Calculated properties

1. orthorhombic Ag8SiS6: r2SCAN shifted to the HSE06 gap zero-frequency electronic refractive index 2.69, electronic dielectric constant 7.23, real part of the complex refractive index at 589 nm 3.01, long-wavelength birefringence 0.042, birefringence Δn at 589 nm 0.040, energy at which direct absorption first reaches 1 per micrometre 1.83 eV
2. Ag3IO6 (C2/m): r2SCAN shifted to the HSE06 gap zero-frequency electronic refractive index 4.02, electronic dielectric constant 16.2, long-wavelength birefringence 3.217, birefringence Δn at 589 nm 1.034, energy at which direct absorption first reaches 1 per micrometre 0.96 eV
3. CsGa(SO4)2 (P-3): r2SCAN shifted to the HSE06 gap zero-frequency electronic refractive index 1.59, electronic dielectric constant 2.54, real part of the complex refractive index at 589 nm 1.60, long-wavelength birefringence 0.009, birefringence Δn at 589 nm 0.010, Abbe number Vd 78
4. CsLi2F3 (cesium lithium fluoride) (Cmcm): r2SCAN shifted to the HSE06 gap zero-frequency electronic refractive index 1.42, electronic dielectric constant 2.02, real part of the complex refractive index at 589 nm 1.43, long-wavelength birefringence 0.008, birefringence Δn at 589 nm 0.008, Abbe number Vd 90
5. K2Cr2SnS6 (potassium chromium tin sulfide) (C2/m): r2SCAN shifted to the HSE06 gap zero-frequency electronic refractive index 2.44, electronic dielectric constant 5.96, real part of the complex refractive index at 589 nm 2.66, long-wavelength birefringence 0.292, birefringence Δn at 589 nm 0.431, Abbe number Vd 6.9
6. AsOF (Pna21): r2SCAN+rVV10 shifted to the HSE06 gap zero-frequency electronic refractive index 1.72, electronic dielectric constant 2.95, real part of the complex refractive index at 589 nm 1.75, long-wavelength birefringence 0.069, birefringence Δn at 589 nm 0.077, Abbe number Vd 37
7. Mg(O2)F2 (C2/m): r2SCAN+rVV10 shifted to the HSE06 gap zero-frequency electronic refractive index 1.39, electronic dielectric constant 1.93, real part of the complex refractive index at 589 nm 1.40, long-wavelength birefringence 0.144, birefringence Δn at 589 nm 0.148, Abbe number Vd 51
8. SrBi2Se4 (Cmcm): r2SCAN shifted to the HSE06 gap + spin-orbit coupling zero-frequency electronic refractive index 3.95, electronic dielectric constant 15.6, real part of the complex refractive index at 589 nm 4.38, long-wavelength birefringence 0.360, birefringence Δn at 589 nm 0.230, energy at which direct absorption first reaches 1 per micrometre 0.66 eV